First-principles data

With r2SCAN shifted to the HSE06 gap, we obtain for monoclinic IrSiS (space group P2_1, no. 4) a refractive index at long wavelengths of 3.59, an electronic permittivity of 12.9, a refractive index at 589 nm of 4.52, a birefringence at long wavelengths of 0.066, a birefringence at 589 nm of 0.550 and an onset of direct absorption at 1 per μm of 1.90 eV.